Formula & Symmetry & Case & Method & Remark & Result \\
\hline
ScZr9In2 & P4/mmm & - & OFR2 & - & electronic DOS in a window of about ±0.4 eV centered on the Fermi energy 1.120 states/eV per atom \\
Co$_{2}$NiPtCu$_{6}$ & Pm & - & DFT-HSE06 & doubtful: the cell isn't fully relaxed & electronic DOS in a window of about ±0.4 eV centered on the Fermi energy 0.268 states/eV per atom; spin polarisation of the electronic states near the Fermi level -16.52 %; maximum spin magnetic moment on a single atom 2.311 μ_B; alloy formation enthalpy from the R3m parent compounds CoNiCu$_{3}$ and CoPtCu$_{3}$ -21.86 meV atom⁻¹ \\
Zr$_{2}$CuSi$_{4}$ & Cmcm & - & DFT-r2SCAN & - & electronic DOS in a window of about ±0.4 eV centered on the Fermi energy 0.265 states/eV per atom \\
MgV$_{2}$O$_{4}$ & I4$_{1}$/amd & substitutional Ta impurity at the vanadium site (Ta$_{\mathrm{V}}$), 1 in every 8 substituted & r2SCAN+D3(BJ)-ATM & - & electronic DOS in a window of about ±0.4 eV centered on the Fermi energy 0.314 states/eV per atom; spin polarisation of the electronic states near the Fermi level 21.87 %; net magnetic moment of the simulation cell (spin only) 2.538 μ_B; maximum spin magnetic moment on a single atom 2.010 μ_B \\
CuInSn2 & P4/mmm & - & DFT-HSE06 & - & electronic DOS in a window of about ±0.4 eV centered on the Fermi energy 0.345 states/eV per atom \\
CaFeRhP$_{2}$ & C2 & - & HSEsol & - & electronic DOS in a window of about ±0.4 eV centered on the Fermi energy 0.212 states/eV per atom \\
NbW$_{4}$CrN$_{6}$ & P-6m2 & AFM, alternating (10-10) planes & DFT-HSE06 & - & electronic DOS in a window of about ±0.4 eV centered on the Fermi energy 0.298 states/eV per atom; maximum spin magnetic moment on a single atom 3.213 μ_B \\
Mg$_{4}$La$_{2}$AuAg & Amm2 & Amm2-type order, 44% pairs of dissimilar atoms & DFT-HSE06 & - & electronic DOS in a window of about ±0.4 eV centered on the Fermi energy 0.486 states/eV per atom \\